DFT results

compound & symmetry & method & result \\
\hline
intermetallic La2Ag5Al5 & Pmmm, no. 47 & r²SCAN & electrons per atom (filled shells, La 5d) 2.3; band centre from the Fermi level (filled shells, La 5d) -2.23 eV; electrons per atom (filled shells, La 4f) 0.1; band centre from the Fermi level (filled shells, La 4f) -1.94 eV; electrons per atom (filled shells, Ag 4d) 9.7; band centre from the Fermi level (filled shells, Ag 4d) -5.61 eV \\
intermetallic HfTiMn2 & P4/mmm, no. 123 & r²SCAN & electrons per atom (filled shells, Hf 5d) 3.2; band centre from the Fermi level (filled shells, Hf 5d) -2.06 eV; electrons per atom (filled shells, Ti 3d) 3.0; band centre from the Fermi level (filled shells, Ti 3d) -1.59 eV; electrons per atom (filled shells, Mn 3d) 5.7; band centre from the Fermi level (filled shells, Mn 3d) -2.37 eV \\
LiPF6 & R-3, no. 148 & r²SCAN & electrons per atom (filled shells, P 3p) 0.8; band centre from the valence band top (filled shells, P 3p) -5.39 eV; electrons per atom (filled shells, F 2p) 5.6; band centre from the valence band top (filled shells, F 2p) -2.14 eV \\
Ba2GeBiAs & P21/m, no. 11 & r²SCAN+rVV10 & electrons per atom (filled shells, Ba 5p) 6.0; band centre from the Fermi level (filled shells, Ba 5p) -13.81 eV; electrons per atom (filled shells, Ge 4s) 1.6; band centre from the Fermi level (filled shells, Ge 4s) -8.40 eV; electrons per atom (filled shells, Ge 4p) 2.9; electrons per atom (filled shells, Bi 6s) 1.8 \\
intermetallic Y10Mg3Ru & P63/mmc, no. 194 & r²SCAN & electrons per atom (filled shells, Y 4d) 2.1; band centre from the Fermi level (filled shells, Y 4d) -1.09 eV; electrons per atom (filled shells, Ru 4d) 7.6; band centre from the Fermi level (filled shells, Ru 4d) -2.17 eV \\
Sr2CuS3 (strontium copper sulfide) & Immm, no. 71 & r²SCAN & electrons per atom (filled shells, Cu 3d) 9.5; band centre from the Fermi level (filled shells, Cu 3d) -3.02 eV; electrons per atom (filled shells, S 3p) 5.2; band centre from the Fermi level (filled shells, S 3p) -2.61 eV \\
Zr2Rh2BiAs (zirconium rhodium bismuth arsenide) & Pm, no. 6 & r²SCAN & electrons per atom (filled shells, Bi 6p) 3.6; band centre from the valence band top (filled shells, Bi 6p) -3.24 eV; electrons per atom (filled shells, As 4s) 1.6; band centre from the valence band top (filled shells, As 4s) -11.36 eV; electrons per atom (filled shells, As 4p) 3.7; band centre from the valence band top (filled shells, As 4p) -3.50 eV \\
intermetallic Pt2Zn & P2/m, no. 10 & r²SCAN & electrons per atom (filled shells, Pt 5d) 9.1; band centre from the Fermi level (filled shells, Pt 5d) -3.26 eV; electrons per atom (filled shells, Zn 3d) 10; band centre from the Fermi level (filled shells, Zn 3d) -7.24 eV \\
intermetallic ScTi2 & Cmcm, no. 63 & r²SCAN & electrons per atom (filled shells, Sc 3d) 1.9; band centre from the Fermi level (filled shells, Sc 3d) -1.14 eV; electrons per atom (filled shells, Ti 3d) 2.9; band centre from the Fermi level (filled shells, Ti 3d) -1.02 eV \\
intermetallic Ta5W6Mo & Immm, no. 71 & r²SCAN & electrons per atom (filled shells, Ta 5d) 4.0; band centre from the Fermi level (filled shells, Ta 5d) -2.20 eV; electrons per atom (filled shells, W 5d) 5.0; band centre from the Fermi level (filled shells, W 5d) -2.15 eV; electrons per atom (filled shells, Mo 4d) 5.2; band centre from the Fermi level (filled shells, Mo 4d) -2.49 eV \\
CaAu4Ge (calcium gold germanide) & Pmma, no. 51 & r²SCAN & electrons per atom (filled shells, Au 5d) 9.7; band centre from the Fermi level (filled shells, Au 5d) -4.44 eV; electrons per atom (filled shells, Ge 4s) 1.7; band centre from the Fermi level (filled shells, Ge 4s) -8.68 eV; electrons per atom (filled shells, Ge 4p) 3.2; band centre from the Fermi level (filled shells, Ge 4p) -3.74 eV \\
Co12Zn2P7 (cobalt zinc phosphide) & P-6, no. 174 & r²SCAN & electrons per atom (filled shells, Co 3d) 8.0; band centre from the Fermi level (filled shells, Co 3d) -2.30 eV; electrons per atom (filled shells, Zn 3d) 10; band centre from the Fermi level (filled shells, Zn 3d) -7.95 eV; electrons per atom (filled shells, P 3p) 3.8; band centre from the Fermi level (filled shells, P 3p) -5.78 eV \\
Cs2RbAg2Br7 (cesium rubidium silver bromide) & I4/mmm, no. 139 & r²SCAN+rVV10 & electrons per atom (filled shells, Br 4p) 5.6; band centre from the Fermi level (filled shells, Br 4p) -1.91 eV \\
ZnCrP2O7 & P-1, no. 2 & r²SCAN+U & electrons per atom (filled shells, O 2p) 4.9; band centre from the valence band top (filled shells, O 2p) -5.26 eV \\
LaTaN3 (lanthanum tantalum nitride) & C2/m, no. 12 & r²SCAN & electrons per atom (filled shells, N 2p) 3.8; band centre from the Fermi level (filled shells, N 2p) -4.82 eV \\
Y6SnP2S3 & C2/m, no. 12 & r²SCAN & electrons per atom (filled shells, Y 4d) 2.0; electrons per atom (filled shells, Sn 5s) 1.3; band centre from the Fermi level (filled shells, Sn 5s) -7.53 eV; electrons per atom (filled shells, Sn 5p) 3.1; band centre from the Fermi level (filled shells, Sn 5p) -1.80 eV; electrons per atom (filled shells, P 3p) 4.0 \\
ScZrPdAu & F-43m & r²SCAN & electrons per atom (filled shells, Au 5d) 9.5; band centre from the Fermi level (filled shells, Au 5d) -5.53 eV \\
CuGa2Se4 (copper gallium selenide) & I-42m, no. 121 & r²SCAN & electrons per atom (filled shells, Cu 3d) 9.6; band centre from the Fermi level (filled shells, Cu 3d) -2.04 eV; electrons per atom (filled shells, Ga 4s) 1.0; band centre from the Fermi level (filled shells, Ga 4s) -7.30 eV; electrons per atom (filled shells, Ga 4p) 1.7; electrons per atom (filled shells, Se 4p) 4.5 \\
intermetallic La8CoRu2 & C2/m, no. 12 & r²SCAN & electrons per atom (filled shells, La 5d) 2.2; band centre from the Fermi level (filled shells, La 5d) -1.45 eV; electrons per atom (filled shells, La 4f) 0.2; band centre from the Fermi level (filled shells, La 4f) -1.44 eV; electrons per atom (filled shells, Co 3d) 7.9; band centre from the Fermi level (filled shells, Co 3d) -1.69 eV \\
LaNi2Si2N & I4/mmm, no. 139 & r²SCAN & electrons per atom (filled shells, Si 3p) 2.5; band centre from the Fermi level (filled shells, Si 3p) -4.27 eV; electrons per atom (filled shells, N 2p) 4.3; band centre from the Fermi level (filled shells, N 2p) -5.38 eV \\
LaRu2Ga5 & Immm & r²SCAN & electrons per atom (filled shells, La 5d) 2.0; band centre from the Fermi level (filled shells, La 5d) -2.38 eV; electrons per atom (filled shells, La 4f) 0.2; band centre from the Fermi level (filled shells, La 4f) -1.44 eV; electrons per atom (filled shells, Ru 4d) 7.5; band centre from the Fermi level (filled shells, Ru 4d) -2.22 eV \\
Cu2MgSiS4 & I-42m & r²SCAN & electrons per atom (filled shells, Cu 3d) 9.8; band centre from the valence band top (filled shells, Cu 3d) -1.67 eV; electrons per atom (filled shells, Si 3p) 2.2; electrons per atom (filled shells, S 3p) 4.9; band centre from the valence band top (filled shells, S 3p) -4.13 eV \\
ThSe2 & Pnma & r²SCAN+rVV10 & electrons per atom (filled shells, Th 6d) 2.3; electrons per atom (filled shells, Th 5f) 0.6; band centre from the valence band top (filled shells, Th 5f) -1.86 eV; electrons per atom (filled shells, Se 4p) 4.5; band centre from the valence band top (filled shells, Se 4p) -2.59 eV \\
SrCuF6 (strontium copper fluoride) & P-1, no. 2 & r²SCAN & electrons per atom (filled shells, Cu 3d) 8.6; band centre from the valence band top (filled shells, Cu 3d) -4.25 eV; electrons per atom (filled shells, F 2p) 5.6; band centre from the valence band top (filled shells, F 2p) -2.14 eV \\